Formula	Symmetry	Theory	Heat of formation [eV/atom]
ordered AuTe0.5Se0.5	Cm	r2SCAN+D4	-0.10